First-principles data

crystal & space group & theory & result \\
\hline
BaPd₂InSb & No. 129 & r2SCAN meta-GGA & resistivity times mean free path along worst axis 19.8 ×10⁻¹⁶ Ω m² \\
Nb₁₂Ga₃Sn & No. 47 & r2SCAN meta-GGA & resistivity times mean free path along worst axis 13.1 ×10⁻¹⁶ Ω m² \\
Co₂Ni₅Rh & No. 55 & r2SCAN meta-GGA & resistivity times mean free path along worst axis 11.8 ×10⁻¹⁶ Ω m²; spin polarisation of current 66 % \\
V2Pd6Au & C2/m & r2SCAN meta-GGA & resistivity times mean free path along worst axis 34.2 ×10⁻¹⁶ Ω m² \\